First-principles data

Np2Ru3Ge [R-3m, no. 166] by r²SCAN => rigidity modulus 47 GPa, Young's modulus E 127 GPa
Hf2Pb [I4/mmm, no. 139] by PET-OMat-S (machine-learned potential) (remark: without LO-TO splitting) => maximum zone-center phonon frequency (no LO-TO splitting) 135 1/cm
Ru6Ga5Ge [Cmmm, no. 65] by r²SCAN => Ge 4s PDOS per atom integrated over occupied states 1.2, occupied Ge 4s band center relative to the Fermi level -9.83 eV, Ge 4p PDOS per atom integrated over occupied states 2.5, occupied Ge 4p band center relative to the Fermi level -4.47 eV
Ba2Au2Ge15 [I-4, no. 82] by r²SCAN => formation energy from the elements -0.17 eV per atom
InAl5AsSb5 [P3m1, no. 156] by PET-OMat-S+D3(BJ) (machine-learned potential) => bulk modulus K 54 GPa
TaReTe4 [Pmma, no. 51] by rev-vdW-DF2 => crystallographic density Dx 9.371 g/cm³, avg. NN distance rNN 2.727 Å, a-axis lattice constant 14.15 Å, unit cell dimension b 3.574 Å, c-axis lattice parameter 6.149 Å
MgLaPd2Ga [I-4m2, no. 119] by rev-vdW-DF2 => cell volume per atom 20.8 Å^3/atom
LaMoN3 [P4mm] by r²SCAN => R(450 nm) 39 %, R(550 nm) 34 %, R(633 nm) 31 %, R(650 nm) 31 %
FeNiGa [P3m1] by r²SCAN => mean atoms-in-molecules (AIM) basin volume for Fe 11.3 Å3, mean atoms-in-molecules (AIM) basin volume for Ni 12.2 Å3, mean atoms-in-molecules (AIM) basin volume for Ga 12.2 Å3
In0.0625Al0.875Ga0.0625As/In0.3125Al0.6875As0.125P0.875 interface, (110) orientation, at the in-plane lattice constant of GaAs by HSE06 + spin-orbit coupling => conduction band lineup (second layer measured from the first layer) -0.085 eV, valence band lineup (first layer measured from the second layer) 0.317 eV, calculated Eg(first layer) 1.888 eV, calculated Eg(second layer) 2.120 eV
Cd4SSe2Te [R3m, no. 160] by AM05 => cell volume per atom 29.1 Å^3/atom
In2SeSH2 [Pm, no. 6], 2 + 2 superlattice by M05 => calculated band gap 3.25 eV
Tl5AuBr8 [I-4, no. 82] by r²SCAN+rVV10 => Tl 6s PDOS per atom integrated over occupied states 1.9, centre of gravity of the occupied Tl 6s states with respect to the top of the valence band -3.76 eV, Tl 6p PDOS per atom integrated over occupied states 0.9, Au 5d PDOS per atom integrated over occupied states 9.2, centre of gravity of the occupied Au 5d states with respect to the top of the valence band -4.83 eV, Br 4p PDOS per atom integrated over occupied states 5.3
TiVMo4 [C2/m, no. 12] by r²SCAN => ε2 at 0.5 eV excluding the intraband (Drude) term 66, ε2 at 0.75 eV excluding the intraband (Drude) term 58, ε2 at 1 eV excluding the intraband (Drude) term 46, ε2 at 1.25 eV excluding the intraband (Drude) term 37, ε2 at 1.5 eV excluding the intraband (Drude) term 33, ε2 at 2 eV excluding the intraband (Drude) term 29
C13H11FO4 [P-1, no. 2] by r²SCAN+rVV10 => E_hull 239 meV per atom, crystal binding energy relative to isolated atoms 5.11 eV per atom, crystallographic density Dx 1.53 g/cm³
Ca2Pt4AgGa3 [P-4m2] by r²SCAN => ε2 at 0.5 eV excluding the intraband (Drude) term 78, ε2 at 0.75 eV excluding the intraband (Drude) term 55, ε2 at 1 eV excluding the intraband (Drude) term 37, ε2 at 1.25 eV excluding the intraband (Drude) term 34, ε2 at 1.5 eV excluding the intraband (Drude) term 24, ε2 at 2 eV excluding the intraband (Drude) term 15